Simulation summary

Calculations on Zr3NiPt2ZnIn2 (Amm2) with r2SCAN meta-GGA yield a formation energy of -0.8 eV atom⁻¹.
With r2SCAN+rVV10 shifted to the HSE06 gap, we obtain for monoclinic Pb4Te3I2 (C2/m, monoclinic) a static refractive index n(0) of 3.58, a high-frequency relative permittivity of 12.8, a real refractive index (589 nm) of 5.17, an optical birefringence (λ → ∞) of 0.422, a birefringence at a wavelength of 589 nm of 1.498 and a direct absorption onset at α = 1 μm⁻¹ of 1.66 eV.